DFT results

DFT-r2SCAN gives La$_{2}$AsTe (space group R$\bar{3}$m, #166) (NSP calculation) an atomic volume of 31.9 Å3/atom.